When LuCo3B2 [P6/mmm] is calculated with revPBE, the μ_spin(Co) is 0.00 Bohr magnetons.

We ran vdW-DF-cx on calcite-type CCoO3 and found that its μ_spin(Co) is 2.45 Bohr magnetons.

When inverse spinel CoGa2O4 [Imma] is calculated with PBEsol, the μ_spin(Co) is 2.41 Bohr magnetons.